Simulation summary

Q: What does r2SCAN+SOC give for Al2LaPt3 in P6/mmm (strained +6.75% in shear between [0001] and [11-20])?
A: The density of electronic states g(E) within roughly 0.2 eV on either side of the Fermi level is 0.316 states/eV per atom, the strain energy per atom is 18.55 meV/atom and the shearing stress is 4.836 GPa.